{"compound": "Hf₃Zr₂In₂", "space_group": "C2/m, monoclinic", "method": "r2SCAN meta-GGA", "volume of the conventional unit cell (Z = 2) [Å³]": 310.0, "volume per atom [Å³]": 22.14}
{"compound": "SnSi2CGe2", "space_group": "Imm2", "method": "BEEF-vdW", "volume of the conventional unit cell [Å³]": 239.2, "number of atoms in the cell": 12}
{"compound": "NaIn2Br3", "space_group": "Immm", "method": "r2SCAN meta-GGA", "volume of the conventional unit cell [Å³]": 395.3, "number of formula units Z": 2}
{"compound": "YGaN₂", "space_group": "P3m1, trigonal", "method": "DFT (PBEsol)", "volume of the conventional unit cell (4 atoms) [Å³]": 58.48, "volume per atom [Å³]": 14.62}
{"compound": "LuOI (lutetium oxyiodide)", "space_group": "Pmmn, orthorhombic", "method": "r2SCAN+rVV10", "volume of the conventional unit cell (Z = 2) [Å³]": 152.0}
{"compound": "Ca₂Mg₂Au₄AlGa", "space_group": "C222, orthorhombic", "method": "PET-OMat-S (machine-learned potential)", "volume of the conventional unit cell [Å³]": 435.9, "number of formula units Z": 2}
{"compound": "Pb₂GeSSe₂", "space_group": "I4mm, tetragonal", "method": "DFT (PBEsol)", "volume of the conventional unit cell [Å³]": 308.9, "number of atoms in the cell": 12}
{"compound": "CsSbTeO₆", "space_group": "Imma, orthorhombic", "method": "r2SCAN meta-GGA", "volume of the conventional unit cell [Å³]": 536.0, "number of atoms in the cell": 36, "volume per atom [Å³]": 14.89}
{"compound": "CoRu6Cu5", "space_group": "Immm", "method": "DFT (PBEsol)", "volume of the conventional unit cell (24 atoms) [Å³]": 297.4}
{"compound": "Cd3Mn3Se4Te2", "space_group": "P3m1", "method": "r2SCAN meta-GGA", "remark": "not the ground state", "volume of the conventional unit cell (12 atoms) [Å³]": 352.0}
{"compound": "ZrNiAg₂", "space_group": "Pmmm, orthorhombic", "method": "r2SCAN meta-GGA", "volume of the conventional unit cell (Z = 4) [Å³]": 272.2}
{"compound": "Ag₆Ge₂SiS₉", "space_group": "Cc, monoclinic", "method": "r2SCAN+rVV10", "volume of the conventional unit cell [Å³]": 1492, "number of atoms in the cell": 72}
{"compound": "NbCo₂Ti", "space_group": "Fm-3m, cubic", "method": "HSE06 hybrid DFT", "volume of the conventional unit cell [Å³]": 228.4, "number of atoms in the cell": 16, "volume per atom [Å³]": 14.27}
{"compound": "Ta₂IrNi₈", "space_group": "C2/m, monoclinic", "method": "r2SCAN meta-GGA", "volume of the conventional unit cell [Å³]": 264.3, "number of atoms in the cell": 22}
{"compound": "Li₃Au", "space_group": "Fm-3m, cubic", "method": "DFT (PBEsol)", "remark": "doubtful", "volume of the conventional unit cell (Z = 4) [Å³]": 244.8}
{"compound": "ST12 silicon", "method": "GFN1-xTB (tight binding)", "volume of the conventional unit cell (12 atoms) [Å³]": 242.6}
{"compound": "Pb₃Sn₂HgTe₆", "space_group": "C2/m, monoclinic", "method": "SG4", "volume of the conventional unit cell (24 atoms) [Å³]": 747.4}
{"compound": "CaZnCd₂O₄", "space_group": "P-42m, tetragonal", "method": "r2SCAN meta-GGA", "volume of the conventional unit cell (Z = 1) [Å³]": 123.4}
{"compound": "ordered SnTe₀.₇₅Se₀.₂₅", "space_group": "Pm-3m, cubic", "method": "DFT (PBE)", "volume of the conventional unit cell [Å³]": 252.7, "number of atoms in the cell": 8}
{"compound": "Ca₄YScSe₆", "space_group": "C2/m, monoclinic", "method": "r2SCAN-L", "volume of the conventional unit cell (24 atoms) [Å³]": 581.9, "volume per atom [Å³]": 24.25}
{"compound": "Rb₃AgNa₂Li₂Te₄", "space_group": "Fmm2, orthorhombic", "method": "PET-OMat-S (machine-learned potential)", "volume of the conventional unit cell (48 atoms) [Å³]": 1648, "volume per atom [Å³]": 34.33}
{"compound": "Fe3Pd4Pt", "space_group": "I4/mmm", "method": "EAM (force field)", "volume of the conventional unit cell (Z = 2) [Å³]": 217.6, "volume per atom [Å³]": 13.60}
{"compound": "PtCu3", "space_group": "Pm-3m", "method": "EAM (force field)", "volume of the conventional unit cell (Z = 1) [Å³]": 47.19}
{"compound": "eta-W₄Ni₂C", "method": "r2SCAN meta-GGA", "volume of the conventional unit cell [Å³]": 1420, "number of formula units Z": 16}
{"compound": "LaSn₃Si₃", "space_group": "P-3, trigonal", "method": "r2SCAN meta-GGA", "volume of the conventional unit cell [Å³]": 1709, "number of atoms in the cell": 70}
{"compound": "LiAg₄F₅", "space_group": "I4/m, tetragonal", "method": "SevenNet-l3i5 (machine-learned potential)", "volume of the conventional unit cell (Z = 2) [Å³]": 272.7}
{"compound": "Pb3SeTe2", "space_group": "P-3m1", "method": "r2SCAN meta-GGA", "volume of the conventional unit cell (Z = 1) [Å³]": 198.1}
{"compound": "Rh2CoGe", "space_group": "I4/mmm", "method": "PET-OMat-S (machine-learned potential)", "volume of the conventional unit cell [Å³]": 107.1, "number of formula units Z": 2}
{"compound": "Ta₄Ru₅Ag", "space_group": "C2/m, monoclinic", "method": "DFT (PBEsol)", "volume of the conventional unit cell [Å³]": 308.8, "number of formula units Z": 2}
{"compound": "BaMg₂Cd₄", "space_group": "I4/mmm, tetragonal", "method": "r2SCAN+rVV10", "volume of the conventional unit cell [Å³]": 345.8, "number of formula units Z": 2}
{"compound": "NaLiBeCl4", "space_group": "Ama2", "method": "DFT (PBE)", "volume of the conventional unit cell (Z = 4) [Å³]": 632.0, "volume per atom [Å³]": 22.57}
{"compound": "Ca₂MgO₃", "space_group": "P-3m1, trigonal", "method": "HSE06 hybrid DFT", "volume of the conventional unit cell [Å³]": 73.51, "number of formula units Z": 1}